MoPt$_{3}$ [I4/mmm]
functional: r2SCAN meta-GGA
absolute local spin moment on Mo including SOC: 0.42 μ_B
total spin magnetic moment with spin-orbit coupling: 0.49 μB per formula unit

Rb$_{4}$OsN$_{3}$ [P$\bar{1}$]
functional: r²SCAN+rVV10
absolute local spin moment on Os including SOC: 0.22 μ_B

Fr$_{2}$RbMnO$_{4}$ [Imm2]
functional: r²SCAN+U
absolute local spin moment on Mn including SOC: 1.55 μ_B

Li$_{3}$La$_{2}$NpS$_{6}$ [C2/m]
functional: r2SCAN meta-GGA
absolute local spin moment on Np including SOC: 3.46 μ_B

Rb$_{3}$LaCe$_{2}$Te$_{6}$ [C2/m]
functional: r²SCAN+rVV10
absolute local spin moment on Ce including SOC: 1.04 μ_B

Ac3PuO7 [Cmcm]
functional: r²SCAN+U
absolute local spin moment on Pu including SOC: 2.61 μ_B
total spin magnetic moment with spin-orbit coupling: 2.84 μB per formula unit

NiPt2Cu5 [Pbam]
functional: r2SCAN meta-GGA
absolute local spin moment on Ni including SOC: 0.67 μ_B
total spin magnetic moment with spin-orbit coupling: 0.84 μB per formula unit

Hf$_{3}$Zr$_{2}$Ga$_{3}$ [P6$_{3}$/mcm]
functional: r2SCAN meta-GGA
absolute local spin moment on Zr including SOC: 0.22 μ_B
total spin magnetic moment with spin-orbit coupling: 1.00 μB per formula unit